* CoRe2O8 (P-3m1, No. 164): OFR2 net moment 3.00 μB/formula unit
* Ba8RhAu2Zn (P2/m, No. 10): r2SCAN magnetic moment 0.00 μB per formula unit